First-principles data

NaCu5S3 (C2/c); r²SCAN; density: 4.91 g/cm³; energy above competing phases: 27 meV/atom; cohesive energy: 3.69 eV/atom; states at Fermi level: 0.07 per eV per atom
Pt2Zn (C2/m); r²SCAN; reflectance (450 nm): 59 %; reflectance (550 nm): 58 %; reflectance (633 nm): 58 %; reflectance (650 nm): 58 %
W-Cu compound WCu5 (R32); r²SCAN; lowest optical phonon at the zone centre (negative if imaginary): 80.89 cm⁻¹
CuGeTeO6 (C2/c); r²SCAN+U; electrons per atom (filled shells, Cu 3d): 9.1; band centre from the valence band top (filled shells, Cu 3d): -3.24 eV; electrons per atom (filled shells, Ge 4s): 0.6; band centre from the valence band top (filled shells, Ge 4s): -7.71 eV; electrons per atom (filled shells, Ge 4p): 0.9; band centre from the valence band top (filled shells, Ge 4p): -4.65 eV
a-Al0.83Ta0.17O1.67; r²SCAN with HSE06's shift (remark: a learned potential made the glass); calculated Tauc gap: 4.910 eV; refractive index at 633 nm: 1.780
Y2RhIr3Si4 (P-4m2); r²SCAN; field gradient Vzz (Y): -3.72 ×10²¹ V/m²; field gradient's asymmetry (Y): 0.14; field gradient Vzz (Rh): -2.15 ×10²¹ V/m²; field gradient's asymmetry (Rh): 0.00
strontium zinc copper oxide Sr4ZnCuO6 (C2/m); HSE; largest spin moment on one atom: 0.620 μB
MgPtCuPb (F-43m); PET-OMAD-S (machine-learned potential); lowest optical phonon at the zone centre (negative if imaginary): 57.32 cm⁻¹
Cu3Sn(100)/PtSi(011); r²SCAN+rVV10; work of separation: 2.11 J/m²; shortest distance across: 2.26 Å; contact potential: -0.28 eV
CsSnBr3 (P4/mbm); r²SCAN+rVV10; field gradient Vzz (Cs): 4.61 ×10²¹ V/m²; field gradient's asymmetry (Cs): 0.26; quadrupole coupling size (Cs): 0.382 MHz; highest NQR line (Cs): 0.081 MHz; field gradient Vzz (Sn): 0.153 ×10²¹ V/m²; field gradient's asymmetry (Sn): 0.00
cerium magnesium phosphide Ce6Mg23P (Fm-3m); r²SCAN; absorption of a small sphere in water (400 to 700 nm): 17 μm²/μm³; absorption of a small sphere in water (700 to 1350 nm): 4.1 μm²/μm³
ilmenite-type MnNiO3; GGA-PBEsol; lowest optical phonon at the zone centre (negative if imaginary): 196.6 cm⁻¹
Ca-Rh-In-Sn compound Ca2Rh2InSn3 (Cm); r²SCAN; volume: 22.2 Å³ per atom
LaZnPO (R-3m), uniaxially strained by -3% along [11-20]; GGA-PBEsol; volume: 17.7 Å³ per atom
La2Pd4Si4ON (P4/mmm); MACE-MPA-0 (machine-learned potential); volume: 16.3 Å³ per atom
CuPtPS2 (Cmc21); r²SCAN+SOC (remark: The undoped crystal's own electrons and holes change the coefficient by 10 μV/K or more up to 10¹⁹ per cm³ at 300 K, up to 10¹⁹ at 600 K and up to 10²⁰ at 900 K, and the second set's often at heavier doping and lower temperature too. Those values, of which some even have their sign reversed, hang on the gap, and on giving electrons and holes the same relaxation time. r2SCAN usually makes a gap too narrow. HSE06 gives these bands a gap of 0.71 eV); undoped Seebeck coefficient (a, 300 K): 50 μV/K; undoped Seebeck coefficient (a, 600 K): 22 μV/K; undoped Seebeck coefficient (a, 900 K): 0 μV/K; undoped Seebeck coefficient (b, 300 K): -80 μV/K; undoped Seebeck coefficient (b, 600 K): -42 μV/K; undoped Seebeck coefficient (b, 900 K): -32 μV/K